{"compound": "AgTl2Cs3Br9", "space_group": "P-3m1, #164", "method": "r2SCAN+rVV10", "energy above the convex hull [meV atom⁻¹]": 0.0, "cohesive energy E_c [eV/atom]": 2.82, "density of states at the Fermi energy [per eV per atom]": 0.09, "bare linear specific-heat coefficient γ_b [mJ/(mol K²)]": 3.1, "mass density [g/cm³]": 5.20, "DFT+SOC formation energy [eV/atom]": -1.233}
{"compound": "Zn3Au2Cu2", "space_group": "R-3m, #166", "method": "r2SCAN", "energy above the convex hull [meV atom⁻¹]": 71, "cohesive energy E_c [eV/atom]": 2.82, "density of states at the Fermi energy [per eV per atom]": 0.25, "bare linear specific-heat coefficient γ_b [mJ/(mol K²)]": 4.06, "mass density [g/cm³]": 11.88, "DFT+SOC formation energy [eV/atom]": -0.110}
{"compound": "Al2Ag9Ca3", "space_group": "Immm, #71", "method": "r2SCAN", "energy above the convex hull [meV atom⁻¹]": 59, "cohesive energy E_c [eV/atom]": 3.00, "density of states at the Fermi energy [per eV per atom]": 0.37, "bare linear specific-heat coefficient γ_b [mJ/(mol K²)]": 12.0, "mass density [g/cm³]": 6.47}
{"compound": "La3Bi2Te", "space_group": "P-3m1", "method": "r2SCAN+rVV10", "energy above the convex hull [meV atom⁻¹]": 7, "cohesive energy E_c [eV/atom]": 4.88, "density of states at the Fermi energy [per eV per atom]": 0.36, "bare linear specific-heat coefficient γ_b [mJ/(mol K²)]": 5.04, "mass density [g/cm³]": 7.50, "DFT+SOC formation energy [eV/atom]": -1.491}
{"compound": "AgCuF3", "space_group": "P4/mbm", "method": "r2SCAN", "energy above the convex hull [meV atom⁻¹]": 26, "cohesive energy E_c [eV/atom]": 3.43, "density of states at the Fermi energy [per eV per atom]": 0.21, "bare linear specific-heat coefficient γ_b [mJ/(mol K²)]": 2.50, "mass density [g/cm³]": 6.26}
{"compound": "Pt2Sc3", "space_group": "R-3, #148", "method": "r2SCAN", "energy above the convex hull [meV atom⁻¹]": 42, "cohesive energy E_c [eV/atom]": 5.80, "density of states at the Fermi energy [per eV per atom]": 1.04, "bare linear specific-heat coefficient γ_b [mJ/(mol K²)]": 12.25, "mass density [g/cm³]": 8.64, "DFT+SOC formation energy [eV/atom]": -1.112}
{"compound": "AgCa2Ge2", "space_group": "P4/mbm, #127", "method": "r2SCAN", "energy above the convex hull [meV atom⁻¹]": 88, "cohesive energy E_c [eV/atom]": 3.49, "density of states at the Fermi energy [per eV per atom]": 0.42, "bare linear specific-heat coefficient γ_b [mJ/(mol K²)]": 4.90, "mass density [g/cm³]": 4.82}
{"compound": "NbTeSe", "space_group": "P3m1", "method": "r2SCAN+rVV10", "energy above the convex hull [meV atom⁻¹]": 59, "cohesive energy E_c [eV/atom]": 4.72, "density of states at the Fermi energy [per eV per atom]": 0.71, "bare linear specific-heat coefficient γ_b [mJ/(mol K²)]": 5.01, "mass density [g/cm³]": 6.77, "DFT+SOC formation energy [eV/atom]": -0.726}
{"compound": "PdCu4", "space_group": "P42/m", "method": "r2SCAN", "energy above the convex hull [meV atom⁻¹]": 14, "cohesive energy E_c [eV/atom]": 4.00, "density of states at the Fermi energy [per eV per atom]": 0.30, "bare linear specific-heat coefficient γ_b [mJ/(mol K²)]": 3.55, "mass density [g/cm³]": 9.80}
{"compound": "IrTeSe4", "space_group": "C2/m, #12", "method": "r2SCAN+rVV10", "energy above the convex hull [meV atom⁻¹]": 56, "cohesive energy E_c [eV/atom]": 3.66, "density of states at the Fermi energy [per eV per atom]": 0.36, "bare linear specific-heat coefficient γ_b [mJ/(mol K²)]": 5.04, "mass density [g/cm³]": 7.65, "DFT+SOC formation energy [eV/atom]": -0.170}
{"compound": "SnAg5Ba6", "space_group": "Immm, #71", "method": "r2SCAN", "energy above the convex hull [meV atom⁻¹]": 67, "cohesive energy E_c [eV/atom]": 2.82, "density of states at the Fermi energy [per eV per atom]": 0.78, "bare linear specific-heat coefficient γ_b [mJ/(mol K²)]": 22.0, "mass density [g/cm³]": 5.88, "DFT+SOC formation energy [eV/atom]": -0.330}
{"compound": "Pd4Ca2SbAs3", "space_group": "P-4m2, #115", "method": "r2SCAN", "energy above the convex hull [meV atom⁻¹]": 66, "cohesive energy E_c [eV/atom]": 3.93, "density of states at the Fermi energy [per eV per atom]": 0.41, "bare linear specific-heat coefficient γ_b [mJ/(mol K²)]": 9.7, "mass density [g/cm³]": 7.11, "DFT+SOC formation energy [eV/atom]": -0.751}